With HSE06 + spin-orbit coupling, we obtain for electrons in Bi2Ge2Se5 (space group P-3m1) a Seebeck coefficient (1e+18 cm⁻³ doping, 600 K) of -239 uV/K, a Seebeck coefficient (1e+19 cm⁻³ doping, 600 K) of -248 uV/K and a Seebeck coefficient (1e+20 cm⁻³ doping, 600 K) of -115 uV/K.

With r2SCAN, we obtain for KGdCuO3 (space group C2/m, No. 12) a m*h,b of 0.31 m0 and an effective hole mass along a direction 3° from the a axis of 23 m0.

Calculations on Fe2Ru2Ir5 (space group C2/m) with r2SCAN yield a net magnetic moment μ of 0.00 Bohr magnetons per atom.

With AMSET without the carriers' screening of phonons (r²SCAN's bands fitted to HSE06's, with spin-orbit coupling), we obtain for Sr4SeS3 (space group C2/m) an AMSET-calculated hole mobility μh at 600 K of 4 cm²/Vs, a maximum p-type power factor at 600 K from AMSET of 3.2 μW/(cm K²), a S (AMSET, p = 10¹⁹ cm⁻³, T = 600 K) of 410 uV/K, a maximum p-type thermoelectric figure of merit at 600 K (assumed κL) of 0.16, a hole drift mobility along the second-best axis at T = 600 K from AMSET of 3 cm²/Vs and an intrinsic hole–polar-phonon scattering rate at 600 K of 451.4 per ps.

Calculations on LiCaNb2O6F (space group I-4m2) with r2SCAN yield a density-of-states mass of conduction electrons of 1.5 m0, a NC (300 K) of 4.8e+19 cm^-3, a splitting between the lowest and second-lowest conduction bands of 0.03 eV, an effective mass of a hole (m*h) of 1.4 m0, a hole density-of-states effective mass of 2.6 m0 and an effective valence band density of states (300 K) of 1.1e+20 cm^-3.

With r²SCAN+rVV10, we obtain for KBN2H6 (space group P21, No. 4) a K0 of 18 GPa.

Calculations on TaW2MoAs4 (space group Amm2, No. 38) with PBEsol (remark: without LO-TO splitting) yield an ω_max(Γ) of 280 cm-1.

With r²SCAN+rVV10 with HSE06 band edges, we obtain for C2/c Cu6Sn5(100) on Fm-3m Li2Se(110) (remark: this method failed a lab check: a barrier's change between two metals on one substrate) an n-SBH of 1.72 eV and a p-SBH of 1.96 eV.

With HSE06 + spin-orbit coupling, we obtain for mobile electrons in antimony sulfobromide (SbSBr) (space group Pnma, No. 62) a Seebeck coefficient (1e+18 cm⁻³ doping, 600 K) of -626 uV/K, a Seebeck coefficient (1e+19 cm⁻³ doping, 600 K) of -428 uV/K, a Seebeck coefficient (1e+20 cm⁻³ doping, 600 K) of -231 uV/K and a Seebeck coefficient (1e+21 cm⁻³ doping, 600 K) of -53 uV/K.

With r²SCAN+rVV10, we obtain for Ca2TeI2 (space group R-3m, No. 166) an E_vac − E_CBM (monolayer) of 3.35 eV, an out-of-plane distance between a layer's outermost nuclei of 7.21 angstrom, a layer strain upon isolation from the bulk of 0.0 %, an interlayer distance in the bulk crystal of 10.63 angstrom and a shortest interlayer contact distance d_min of 4.29 angstrom.

With HSE06, we obtain for tin(IV) selenite (Sn(SeO3)2) (space group Pa-3, No. 205) a computed energy band gap of 4.69 eV.

Calculations on K3Sr2UTe6 (space group C2/m, No. 12) with r²SCAN+rVV10 yield a U–Te nearest-neighbor distance of 3.02 angstrom, a Sr–Te nearest-neighbor distance of 3.31 angstrom and a K–Te nearest-neighbor distance of 3.45 angstrom.

Calculations on Y4Ir3Ge (space group Amm2, No. 38) with r2SCAN yield a density of 9.47 g/cm^3, a signed distance to the hull of all other phases (positive above) of 37 meV atom⁻¹, a crystal binding energy relative to isolated atoms of 6.10 eV/atom and a DOS at EF of 0.67 per eV per atom.

Calculations on GaAlCrF6 (space group C2) with r²SCAN+U shifted to the HSE06 gap yield an E_onset (direct absorption, α = 1/μm) of 4.33 eV, a computed blueshift of the absorption onset from the bandgap of 0.10 eV, an E_onset (direct absorption, α = 10/μm) of 7.04 eV, a coefficient of direct absorption for 589 nm light of 0.00 per μm and an ideal solar cell efficiency for a 0.5 μm thick absorber with direct absorption only of 0.0 %.

Calculations on Ti6NiRh (space group I4/mmm) with r2SCAN yield a density of electronic states at εF of 1.11 per eV per atom.

Calculations on C26H20N2 (space group C2, No. 5) with r²SCAN+rVV10 yield a density-of-states mass of conduction electrons of 7.7 m0, a NC (300 K) of 5.3e+20 cm^-3, a splitting between the lowest and second-lowest conduction bands of 0.40 eV, an effective mass of a hole (m*h) of 6.1 m0, a hole density-of-states effective mass of 7.5 m0 and an effective valence band density of states (300 K) of 5.1e+20 cm^-3.

With r2SCAN, we obtain for LaAgF4 (space group P4/mmm) a ΔE_hull of 58 meV atom⁻¹, a crystal binding energy relative to isolated atoms of 5.05 eV/atom and a density of 5.61 g/cm^3.

Calculations on Ca4AsP11 (space group P1) with r²SCAN+D4+SOC yield a directional harmonic mean hole mass ⟨1/mh*⟩⁻¹ of 0.611 m0.

With r2SCAN, we obtain for Ba5Ag2Ga (space group I4/mcm) a smallest silver–silver separation d_min of 2.83 angstrom, a Ba–Ag nearest-neighbor distance of 3.55 angstrom and a Ba–Ga nearest-neighbor distance of 3.70 angstrom.

With r2SCAN, we obtain for Ti4VN5 (space group C2/m) (remark: metallic, and in good metals electrons carry most of the heat) a K/μ of 1.45, a vl of 9.95 km/s, a transverse sound velocity of 5.96 km/s, a vm of 6.59 km/s, a T_Debye of 930 K and a theoretical minimum κL of 2.7 W m⁻¹ K⁻¹.

With r2SCAN, we obtain for CaNiAl2 (space group Cmcm) a Ni 3d PDOS per atom integrated over occupied states of 9.0, an occupied Ni 3d band center relative to the Fermi level of -2.05 eV, an Al 3p PDOS per atom integrated over occupied states of 2.6 and an occupied Al 3p band center relative to the Fermi level of -2.74 eV.

Calculations on a film of cubic SmRh(110) on cubic Ca3BiN(110) with r²SCAN+rVV10 yield a shortest nearest-neighbour distance across the interface of 2.94 angstrom.

Calculations on Ba3Lu2OsO9 (space group P-3m1) with r2SCAN yield an Os 5d PDOS per atom integrated over occupied states of 5.0, an occupied Os 5d band center relative to the Fermi level of -5.32 eV, an O 2p PDOS per atom integrated over occupied states of 5.0 and an occupied O 2p band center relative to the Fermi level of -3.00 eV.

Calculations on BaAg2SiTeS3 (space group P1) with r²SCAN+rVV10 yield a C44 of 18.1 GPa, a C55 of 19.2 GPa, a C66 of 16.9 GPa, a C14 of 6.9 GPa, a C15 of -8.2 GPa and a C16 of -7.7 GPa.